1. Cl8KRb2U (space group P2/m, #10): r²SCAN+U valence-band effective DOS at 300 K 8e+20 cm^-3, splitting between the top valence band and the next same-spin band 0.07 eV, absolute energy difference between the majority- and minority-spin VBMs 0.01 eV
2. NiPd(NH3)4(C2O4)2·4H2O (space group I222): r²SCAN+U+rVV10 valence-band effective DOS at 300 K 7.7e+20 cm^-3, splitting between the top valence band and the next same-spin band 0.00 eV, absolute energy difference between the majority- and minority-spin VBMs 0.02 eV
3. Cd2F8Rh (space group C2/m, #12): DFT-r2SCAN valence-band effective DOS at 300 K 1.7e+21 cm^-3, splitting between the top valence band and the next same-spin band 0.26 eV, absolute energy difference between the majority- and minority-spin VBMs 0.28 eV
4. CaPaMo2O8 (space group I-4): r²SCAN+U valence-band effective DOS at 300 K 6.6e+19 cm^-3, splitting between the top valence band and the next same-spin band 0.14 eV, absolute energy difference between the majority- and minority-spin VBMs 2.05 eV
5. BaBr8Na2Pu (space group P2/m, #10): r²SCAN+rVV10 valence-band effective DOS at 300 K 1.6e+20 cm^-3, splitting between the top valence band and the next same-spin band 0.52 eV, absolute energy difference between the majority- and minority-spin VBMs 0.01 eV
6. Br6MnNa2Sr (space group R3, #146): r²SCAN+U+rVV10 valence-band effective DOS at 300 K 6.6e+20 cm^-3, splitting between the top valence band and the next same-spin band 0.00 eV, absolute energy difference between the majority- and minority-spin VBMs 0.37 eV
7. B4GdH16K (space group P2_1/c, #14): DFT-r2SCAN valence-band effective DOS at 300 K 3.4e+19 cm^-3, splitting between the top valence band and the next same-spin band 0.06 eV, absolute energy difference between the majority- and minority-spin VBMs 0.21 eV
8. Na2BaNpCl8 (space group P2/m): r²SCAN+rVV10 valence-band effective DOS at 300 K 1.8e+20 cm^-3, splitting between the top valence band and the next same-spin band 0.32 eV, absolute energy difference between the majority- and minority-spin VBMs 0.00 eV
9. Ag2Co2NpS6 (space group C2/m, #12): DFT-r2SCAN valence-band effective DOS at 300 K 5.1e+19 cm^-3, splitting between the top valence band and the next same-spin band 0.44 eV, absolute energy difference between the majority- and minority-spin VBMs 0.47 eV
10. NiO6PtSr3 (space group R-3c, #167): r²SCAN+U valence-band effective DOS at 300 K 1.3e+20 cm^-3, splitting between the top valence band and the next same-spin band 0.06 eV, absolute energy difference between the majority- and minority-spin VBMs 0.14 eV
11. Fe3MoO12Sr4 (space group P4/mmm, #123): r²SCAN+U valence-band effective DOS at 300 K 4.9e+19 cm^-3, splitting between the top valence band and the next same-spin band 0.25 eV, absolute energy difference between the majority- and minority-spin VBMs 0.28 eV
12. MnNiO6Te (space group P4_2nm, #102): r²SCAN+U valence-band effective DOS at 300 K 2.2e+20 cm^-3, splitting between the top valence band and the next same-spin band 0.00 eV, absolute energy difference between the majority- and minority-spin VBMs 0.15 eV
13. C2H8Cl3CuN (space group P-1, #2): r²SCAN+rVV10 valence-band effective DOS at 300 K 4.7e+20 cm^-3, splitting between the top valence band and the next same-spin band 0.15 eV, absolute energy difference between the majority- and minority-spin VBMs 0.16 eV
14. NaNp2F9 (space group Pnma): DFT-r2SCAN valence-band effective DOS at 300 K 1e+21 cm^-3, splitting between the top valence band and the next same-spin band 0.00 eV, absolute energy difference between the majority- and minority-spin VBMs 2.59 eV
15. CaCrLaO6W (space group Pc, #7): r²SCAN+U valence-band effective DOS at 300 K 2e+20 cm^-3, splitting between the top valence band and the next same-spin band 0.00 eV, absolute energy difference between the majority- and minority-spin VBMs 1.35 eV
16. Cl6CsNaNb (space group P-31c, #163): r²SCAN+rVV10 valence-band effective DOS at 300 K 2.2e+20 cm^-3, splitting between the top valence band and the next same-spin band 0.00 eV, absolute energy difference between the majority- and minority-spin VBMs 2.58 eV